First-principles data

## C₁₉H₁₆ClNO₂ [P1̄]
r2SCAN+rVV10 results
m*h (∥ [11̄0]): 3.5 m₀
mh* at 14° from [110]: 38 m₀

## Np₂Rb₃Se₆Y [C2/m]
r2SCAN+rVV10 results
mh at 11° to [100]: 0.62 m₀
effective hole mass along a direction tilted 11° from the normal to the a–b plane: 3.5 m₀
hole mass along the b-axis: 4.2 m₀

## Au₃Cs₂F₁₂Na [R3̄]
r2SCAN results
effective mass of holes in the a–b plane: 4.7 m₀
hole effective mass along the c axis: 28 m₀

## RbBeInF4 [P21/m]
r2SCAN results
hole mass along the b-axis: 0.72 m₀
hole effective mass along [100]: 1.1 m₀

## C₆Cs₂FeKN₆ [P2₁/c]
r2SCAN results
hole mass along the b-axis: 40 m₀
effective mass of holes at 14° to the bc-plane normal: 49 m₀

## NiO₄VZn [C222₁]
r2SCAN+U results
hole mass along the b-axis: 7.5 m₀
hole effective mass along the c axis: 9.4 m₀

## Ca3Sn2O7 [Cmcm]
r2SCAN results
hole effective mass along the c axis: 1.2 m₀
hole mass along the b-axis: 5.1 m₀
hole effective mass along [100]: 42 m₀

## C14H14AgN5O3 [P2/c]
r2SCAN+rVV10 results
mh at 3° to [100]: 2.8 m₀

## henmilite B₂Ca₂CuH₁₂O₁₂ [P1̄]
r2SCAN results
mh at 20° to [100]: 4.2 m₀
mh* at 5° from [101̄]: 9.3 m₀

## Ce₂NaRbS₄ [Imma]
r2SCAN+rVV10 results
hole effective mass along [100]: 30 m₀

## Cs2TlLaO4 [I-4]
r2SCAN+rVV10 results
effective mass of holes in the a–b plane: 2.1 m₀
hole effective mass along the c axis: 26 m₀

## CdCl₂Cs₂O₆V₂ [Cm]
r2SCAN results
mh at 41° to [100]: 0.75 m₀
effective hole mass along a direction tilted 41° from the normal to the a–b plane: 0.82 m₀

## La₃Fe₂Cr₂CmO₁₂ [Pmm2]
r2SCAN+U results
hole effective mass along [100]: 3.0 m₀
hole mass along the b-axis: 3.5 m₀
hole effective mass along the c axis: 47 m₀

## Ca₃O₆W [C2/m]
r2SCAN results
effective hole mass along a direction tilted 23° from the normal to the a–b plane: 5.8 m₀
mh* at 3° from [101̄]: 6.8 m₀
hole mass along the b-axis: 9.2 m₀

## K₂O₇TeU [P2₁/c]
r2SCAN results
effective hole mass along a direction tilted 11° from the normal to the a–b plane: 4.2 m₀
hole mass along the b-axis: 9.0 m₀
mh at 11° to [100]: 16 m₀

## F₆Rb₂Si [P6₃mc]
r2SCAN results
effective mass of holes in the a–b plane: 36 m₀

## K3Sm2ErS6 [C2/m]
r2SCAN+rVV10 results
hole effective mass along [100]: 0.65 m₀
hole mass along the b-axis: 0.65 m₀
effective mass of holes along c*: 3.5 m₀

## RbHg2MnCl8 [P-1]
r2SCAN+U+rVV10 results
mh* at 15° from [110]: 3.5 m₀
effective hole mass along a direction tilted 19° from the normal to the a–b plane: 7.4 m₀
mh* at 18° from [11̄0]: 24 m₀

## O₂S [Aea2]
r2SCAN+rVV10 results
hole effective mass along the c axis: 1.3 m₀
hole mass along the b-axis: 1.9 m₀
hole effective mass along [100]: 4.5 m₀

## O₁₄P₄Rh₂Sr [P1̄]
r2SCAN results
mh* at 9° from [111̄]: 1.7 m₀
mh at 6° to [100]: 3.0 m₀
mh* at 14° from [111]: 35 m₀

## Br₃FMnTl₂ [Immm]
r2SCAN+U+rVV10 results
hole mass along the b-axis: 0.41 m₀
hole effective mass along [100]: 0.67 m₀
hole effective mass along the c axis: 1.9 m₀

## C₁₀H₆N₂O₄S [P1̄]
r2SCAN+rVV10 results
mh at 4° to [100]: 1.5 m₀
hole effective mass at 16 degrees from the crystallographic c direction: 14 m₀
mh* (4° from b*): 35 m₀

## ORbTl [C2/m]
r2SCAN+rVV10 results
effective mass of holes at 15° to the bc-plane normal: 0.99 m₀
hole mass along the b-axis: 2.1 m₀
hole effective mass at 15 degrees from the crystallographic c direction: 3.6 m₀

## BiFrPo₂ [R3̄m]
r2SCAN+rVV10 results
effective mass of holes in the a–b plane: 0.68 m₀
hole effective mass along the c axis: 2.5 m₀

## C₂₀H₂₆CdN₄O₁₂S₂ [P1̄]
r2SCAN+rVV10 results
hole effective mass at 2 degrees from the crystallographic c direction: 9.2 m₀
mh* at 14° from [110]: 40 m₀

## Mn₂O₆Ti [P3̄1m]
r2SCAN+U results
effective mass of holes in the a–b plane: 3.2 m₀
hole effective mass along the c axis: 1.2 m₀

## K3Na3ScBr8 [R-3m]
r2SCAN+rVV10 results
effective mass of holes in the a–b plane: 13 m₀

## LuVO3 [Pnma]
r2SCAN+U results
hole effective mass along the c axis: 5.3 m₀
hole effective mass along [100]: 5.3 m₀
hole mass along the b-axis: 33 m₀

## C₁₈H₁₂Br₂ [P2₁/c]
r2SCAN+rVV10 results
mh at 7° to [100]: 2.4 m₀
hole mass along the b-axis: 7.0 m₀
effective hole mass along a direction tilted 7° from the normal to the a–b plane: 11 m₀

## CaISn [R3̄m]
r2SCAN+rVV10 results
effective mass of holes in the a–b plane: 0.68 m₀
hole effective mass along the c axis: 0.33 m₀

## CuPSe₄Tl₂ [I4̄]
r2SCAN+rVV10 results
effective mass of holes in the a–b plane: 0.48 m₀
hole effective mass along the c axis: 4.7 m₀

## Cl₆CsRb₂Tl₃ [C2/m]
r2SCAN+rVV10 results
hole mass along the b-axis: 1.6 m₀
hole effective mass along the c axis: 1.6 m₀